[PBEsol] bixbyite Al₂O₃: cell volume = 707.2 Å³, number of atoms in the cell = 80, volume per atom = 8.840 Å³
[PBEsol] La2Co7PtSi2 [C2/m]: unit cell volume (24 atoms) = 339.3 Å³